Computed values

Formula & Space group & Case & Method & Remark & Result \\
\hline
CuGaTeS & Cc & Mg substitutional on Cu (MgCu) & HSE06 & - & transition level above valence band (+1/0) 1.61 eV; transition level below conduction band (+1/0) 0.01 eV \\
Ba4PtTi2O10 & Cmce & Al on Ti's site & HSE06 & further charges may be stable & transition level above valence band (+1/-1) 0.57 eV; transition level below conduction band (+1/-1) 3.13 eV \\
Mg2C3 & C2/m & C vacancy, site 2a at 0 0 0 & r²SCAN with HSE06 band edges & further charges may be stable & transition level above valence band (-1/-2) 1.91 eV; transition level below conduction band (-1/-2) 0.39 eV \\
NaTa3O8 & Ibam & N on O's site, site 16k at 0.19 0.36 0.3 & HSE06 & further charges may be stable & transition level above valence band (+3/-1) 1.92 eV; transition level below conduction band (+3/-1) 2.32 eV \\
monoclinic HfO2 & P21/c & Cu–N defect pair (Cu_i–N_O) & PBE0 & - & transition level above valence band (+4/+2) 1.51 eV; transition level above valence band (+2/+1) 1.98 eV; transition level above valence band (+1/0) 2.59 eV \\
BaCuSF & P4/nmm & Cu vacancy (VCu) & DD-RSH-CAM & - & transition level above valence band (0/-1) 0.12 eV; transition level below conduction band (0/-1) 3.63 eV \\
Ti2O(PO4)2 & P-1 & Nd substitutional on Ti (NdTi), crystallographic site 2i, (x, y, z) = (0.28, 0.77, 0.15) & r²SCAN with HSE06 band edges & further charges may be stable; 4f levels left out & transition level above valence band (0/-1) 1.55 eV; transition level below conduction band (0/-1) 3.24 eV \\
alpha-Al2O3 & - & Li substitutional on Al (LiAl) & PBE0 & the host may rearrange around Li_Al(+1) & transition level above valence band (+1/0) 1.18 eV \\